Simulation summary

r2SCAN + spin-orbit coupling predicts that p-type conduction in monoclinic strontium metaniobate (remark: The holes are so heavy that they may hop rather than move in bands, which the calculation assumes) has a thermopower S with 1e+18 carriers/cm³ at 900 K of 856 μV K⁻¹, a thermopower S with 1e+19 carriers/cm³ at 900 K of 658 μV K⁻¹, a thermopower S with 1e+20 carriers/cm³ at 900 K of 460 μV K⁻¹ and a thermopower S with 1e+21 carriers/cm³ at 900 K of 261 μV K⁻¹.

HSE06 + spin-orbit coupling predicts that p-type conduction in ThGeTe (No. 139) has a thermopower S with 1e+21 carriers/cm³ at 900 K of 52 μV K⁻¹.

HSE06 + spin-orbit coupling gives electrons in Ca4Bi2O9 (P-3c1) a thermopower S with 1e+18 carriers/cm³ at 900 K of -554 μV K⁻¹, a thermopower S with 1e+19 carriers/cm³ at 900 K of -356 μV K⁻¹, a thermopower S with 1e+20 carriers/cm³ at 900 K of -170 μV K⁻¹ and a thermopower S with 1e+21 carriers/cm³ at 900 K of -35 μV K⁻¹.

r2SCAN + spin-orbit coupling gives p-type conduction in AuLaBaS$_{3}$ (No. 63) a thermopower S with 1e+18 carriers/cm³ at 900 K of 732 μV K⁻¹, a thermopower S with 1e+19 carriers/cm³ at 900 K of 534 μV K⁻¹, a thermopower S with 1e+20 carriers/cm³ at 900 K of 340 μV K⁻¹ and a thermopower S with 1e+21 carriers/cm³ at 900 K of 173 μV K⁻¹.

HSE06 + spin-orbit coupling predicts that p-type conduction in WTa$_{2}$Ba$_{4}$O$_{12}$ (No. 160) has a thermopower S with 1e+18 carriers/cm³ at 900 K of 851 μV K⁻¹, a thermopower S with 1e+19 carriers/cm³ at 900 K of 653 μV K⁻¹, a thermopower S with 1e+20 carriers/cm³ at 900 K of 454 μV K⁻¹ and a thermopower S with 1e+21 carriers/cm³ at 900 K of 255 μV K⁻¹.

HSE06 + spin-orbit coupling gives electrons in BaAl2Te2Se2 (Cccm) a thermopower S with 1e+18 carriers/cm³ at 900 K of -559 μV K⁻¹, a thermopower S with 1e+19 carriers/cm³ at 900 K of -363 μV K⁻¹, a thermopower S with 1e+20 carriers/cm³ at 900 K of -193 μV K⁻¹ and a thermopower S with 1e+21 carriers/cm³ at 900 K of -90 μV K⁻¹.

r2SCAN + spin-orbit coupling gives p-type conduction in WYN$_{3}$ (No. 40) a thermopower S with 1e+18 carriers/cm³ at 900 K of 784 μV K⁻¹, a thermopower S with 1e+19 carriers/cm³ at 900 K of 585 μV K⁻¹, a thermopower S with 1e+20 carriers/cm³ at 900 K of 387 μV K⁻¹ and a thermopower S with 1e+21 carriers/cm³ at 900 K of 188 μV K⁻¹.

HSE06 + spin-orbit coupling predicts that p-type conduction in tantalum diarsenide (No. 12) has a thermopower S with 1e+18 carriers/cm³ at 900 K of -34 μV K⁻¹, a thermopower S with 1e+19 carriers/cm³ at 900 K of -30 μV K⁻¹, a thermopower S with 1e+20 carriers/cm³ at 900 K of 12 μV K⁻¹ and a thermopower S with 1e+21 carriers/cm³ at 900 K of 81 μV K⁻¹.

HSE06 + spin-orbit coupling predicts that p-type conduction in RhAlO$_{3}$ (No. 194) (remark: The holes are so heavy that they may hop rather than move in bands, which the calculation assumes) has a thermopower S with 1e+18 carriers/cm³ at 900 K of 922 μV K⁻¹, a thermopower S with 1e+19 carriers/cm³ at 900 K of 724 μV K⁻¹, a thermopower S with 1e+20 carriers/cm³ at 900 K of 526 μV K⁻¹ and a thermopower S with 1e+21 carriers/cm³ at 900 K of 327 μV K⁻¹.

r2SCAN + spin-orbit coupling gives electron carriers in cubic mercuric fluoride a thermopower S with 1e+18 carriers/cm³ at 900 K of -485 μV K⁻¹, a thermopower S with 1e+19 carriers/cm³ at 900 K of -295 μV K⁻¹ and a thermopower S with 1e+20 carriers/cm³ at 900 K of -123 μV K⁻¹.

r2SCAN + spin-orbit coupling gives holes in ScAl7N8 (Cm) a thermopower S with 1e+18 carriers/cm³ at 900 K of 847 μV K⁻¹, a thermopower S with 1e+19 carriers/cm³ at 900 K of 649 μV K⁻¹, a thermopower S with 1e+20 carriers/cm³ at 900 K of 451 μV K⁻¹ and a thermopower S with 1e+21 carriers/cm³ at 900 K of 253 μV K⁻¹.

r2SCAN + spin-orbit coupling gives electrons in PtGe2Te2Se2 (C2/m) (remark: The undoped crystal's own electrons and holes change the coefficient by 10 μV/K or more up to 10¹⁸ per cm³ at 300 K, up to 10¹⁹ at 600 K and up to 10²⁰ at 900 K, and the second set's often at heavier doping and lower temperature too. Those values hang on the gap, and on giving electrons and holes the same relaxation time. r2SCAN usually makes a gap too narrow. HSE06 gives these bands a gap of 0.40 eV) a thermopower S with 1e+18 carriers/cm³ at 900 K of -29 μV K⁻¹, a thermopower S with 1e+19 carriers/cm³ at 900 K of -62 μV K⁻¹, a thermopower S with 1e+20 carriers/cm³ at 900 K of -201 μV K⁻¹ and a thermopower S with 1e+21 carriers/cm³ at 900 K of -116 μV K⁻¹.